DFT results

| formula | symmetry | theory | result |
|---|---|---|---|
| Dy2Ga5Al2Ge5 | P1 | GGA-PBEsol | cell volume (14 atoms) 311.6 Å³; volume per atom 22.26 Å³ |
| Na2CrO4 (disodium chromate) | Cmcm, #63 | r²SCAN | unit cell volume (Z = 4) 378.6 Å³ |
| BaLaRhTiO6 | P21/m, #11 | r²SCAN | cell volume (Z = 2) 249.8 Å³ |
| LaNi2B2C | I4/mmm | r²SCAN | unit-cell volume (Z = 2) 139.6 Å³ |
| CaAg2Ge | R-3m | r2SCAN+SOC | conventional cell volume (hexagonal axes, 12 atoms) 260.0 Å³; volume per atom 21.66 Å³ |
| Nb7Cu | I4/mmm | GGA-PBEsol | unit cell volume (16 atoms) 270.0 Å³; volume per atom 16.88 Å³ |
| Ca2PdPt3 | R-3m, #166 | HSE | cell volume V (hexagonal axes) 337.8 Å³; number of formula units Z 3; volume per atom 18.76 Å³ |
| BaCaNb2O6 | P4/mmm | SevenNet-0 (machine-learned potential) | volume of the conventional unit cell 138.0 Å³; number of formula units Z 1 |
| SnSi | I-4m2, #119 | GFN1-xTB (tight binding) | volume of the conventional unit cell 324.7 Å³; number of formula units Z 6 |
| CsLi2BP2 | I4/mmm, #139 | r²SCAN | volume of the conventional unit cell 269.3 Å³; number of atoms in the cell 12 |
| Ti4AgZn | P4/mmm | r²SCAN | cell volume (Z = 1) 99.48 Å³; volume per atom 16.58 Å³ |
| PdTe2 | Pa-3 | PET-MAD-S 1.6 (machine-learned potential) | cell volume 303.4 Å³; number of formula units Z 4; volume per atom 25.28 Å³ |
| MnIr6Zn5C3 | Pmma, #51 | GGA-PBE | volume of the unit cell 378.0 Å³; number of formula units Z 2 |
| Hf20C16Sb8I | P-3m1, #164 | r2SCAN+rVV10 | conventional cell volume 808.2 Å³; number of formula units Z 1 |
| BaRhCoAs2 | F222, #22 | SOGGA | volume of the unit cell 388.8 Å³; number of formula units Z 4 |
| LaO (lanthanum monoxide) | P-3m1, #164 | GGA-PBE | cell volume (4 atoms) 95.40 Å³; volume per atom 23.85 Å³ |
| Tl3AsSeS2 | Cm, #8 | r²SCAN | unit-cell volume (14 atoms) 399.8 Å³; volume per atom 28.56 Å³ |
| PtCu2Au | P4/mmm, #123 | r²SCAN | volume of the unit cell (4 atoms) 55.72 Å³ |
| YHfIn2 | P4/mmm, #123 | r2SCAN+SOC | unit cell volume 95.52 Å³; number of atoms in the cell 4 |
| Sr2PtSn6 | P-3m1, #164 | r²SCAN | volume of the conventional unit cell (Z = 1) 242.8 Å³; volume per atom 26.98 Å³ |
| Fe2OBr4 | C2/m, #12 | PBE+U | conventional cell volume (14 atoms) 524.0 Å³ |
| PdAgO2 | P63/mmc | MACE-MPA-0 (machine-learned potential) | volume of the unit cell (Z = 2) 113.3 Å³; volume per atom 14.16 Å³ |
| antiperovskite Ti3InC | - | DFT-LDA | unit cell volume 71.97 Å³; number of formula units Z 1 |
| Co8B3C | P422, #89 | DFT-LDA | volume of the unit cell 97.38 Å³; number of formula units Z 1 |